First-principles data

r²SCAN gives Na6TeO6 (space group R-3) a heat of formation of -1.65 eV atom⁻¹.

r²SCAN+U predicts that CoO6Sr2Ta (space group Fm-3m, no. 225) has a heat of formation of -2.87 eV atom⁻¹.

As measured, SbO2 (Pna21) has a formation enthalpy of -214 kcal/mol for Sb2O4 (orthorhombic, 298 K). BEEF-vdW predicts that SbO2 (space group Pna21) has a heat of formation of -1.32 eV atom⁻¹.

PBEsol predicts that Pb3S2Te3Zn2 (space group Cm, no. 8) has a heat of formation of -0.34 eV atom⁻¹.

PBEsol gives CoNiZr4 (space group I422, no. 97) a heat of formation of -0.32 eV atom⁻¹.

r²SCAN+rVV10 predicts that La12Ga3N4 (space group Im-3m) has a heat of formation of -0.86 eV atom⁻¹.

PET-OMAD-S (machine-learned potential) gives B3BiP2 (space group P3m1, no. 156) a heat of formation of 0.17 eV atom⁻¹.

LAK gives C15 Fe2Y a heat of formation of 0.09 eV atom⁻¹.

r²SCAN gives Ba2Bi2Zn (space group Cmc21, no. 36) a heat of formation of -0.89 eV atom⁻¹.

SevenNet-0+D3(BJ) (machine-learned potential) predicts that Ba3Pb2Nb4O15 (space group P3m1) has a heat of formation of -2.59 eV atom⁻¹.

MS2 gives ScZn3 (space group P63/mmc, no. 194) (remark: doubtful: it includes the strain energy of another functional's geometry) a heat of formation of -0.31 eV atom⁻¹.

r²SCAN gives ZnSbF5 (space group C2/c) a heat of formation of -2.46 eV atom⁻¹.

PBEsol predicts that Cd2OS (space group Pnma, no. 62) has a heat of formation of -0.77 eV atom⁻¹.

r²SCAN predicts that Fe14IrRh (space group P4/mmm, no. 123) has a heat of formation of -0.09 eV atom⁻¹.

r²SCAN predicts that Al2C2Ca (space group P-3m1, no. 164) has a heat of formation of -0.40 eV atom⁻¹.

r²SCAN gives Sr10La2Cu3O6N6 (space group Immm) a heat of formation of -1.77 eV atom⁻¹.

r²SCAN+rVV10 predicts that Bi6CaSr (space group P4/mmm, no. 123) has a heat of formation of -0.46 eV atom⁻¹.

r²SCAN gives CaCs2O7V2 (space group P21/c, no. 14) a heat of formation of -2.74 eV atom⁻¹.

LDA gives Bi2Te5 (space group C2/m, no. 12) a heat of formation of -0.01 eV atom⁻¹.

r²SCAN+rVV10 predicts that Be2(BO3)(OH)·H2O (space group P1, no. 1) has a heat of formation of -2.16 eV atom⁻¹.

PBEsol predicts that Cu6GaGe (space group P-6m2, no. 187) has a heat of formation of -0.07 eV atom⁻¹.

r²SCAN predicts that MgNa4O6Te (space group C2, no. 5) has a heat of formation of -1.93 eV atom⁻¹.

PBEsol gives O6SbSr2Y (space group C2/m, no. 12) a heat of formation of -2.81 eV atom⁻¹.

r²SCAN gives Au2CuF8 (space group P21/c, no. 14) a heat of formation of -1.37 eV atom⁻¹.

PET-OMat-S (machine-learned potential) gives Hg6S4SeTe (space group P3m1, no. 156) a heat of formation of -0.12 eV atom⁻¹.

HSE06 gives CsK2I3 (space group P-3m1) a heat of formation of -1.70 eV atom⁻¹.

r²SCAN predicts that Hg4MgTe5 (space group I-4m2, no. 119) has a heat of formation of -0.37 eV atom⁻¹.

In experiments on PbSO4 (Pnma), the formation enthalpy is -918.4 kJ/mol (BaSO4 type, 298 K). PBE0 predicts that barite-type lead(II) sulfate has a heat of formation of -1.49 eV atom⁻¹.

r²SCAN gives FeSbTi (space group F-43m, no. 216) a heat of formation of -0.35 eV atom⁻¹.

r²SCAN+rVV10 predicts that Ba2GaS5Y (space group P-1, no. 2) has a heat of formation of -2.09 eV atom⁻¹.

r²SCAN+U+rVV10 predicts that YVI5 (space group Cmcm) has a heat of formation of -1.14 eV atom⁻¹.

r²SCAN+U+rVV10 predicts that olivine-type CaGeMnO4 has a heat of formation of -2.45 eV atom⁻¹.